{"compound": "Cs2CdMnF6", "space_group": "Fm-3m", "method": "r2SCAN", "unit cell volume [Å³]": 678.8, "number of atoms in the cell": 40}